## LaNiCuSn2 (space group P4/nmm)
r²SCAN results
mean atoms-in-molecules (AIM) basin volume for La: 23.1 Å3
mean atoms-in-molecules (AIM) basin volume for Ni: 16.4 Å3
mean atoms-in-molecules (AIM) basin volume for Cu: 17.3 Å3
mean atoms-in-molecules (AIM) basin volume for Sn: 24.1 Å3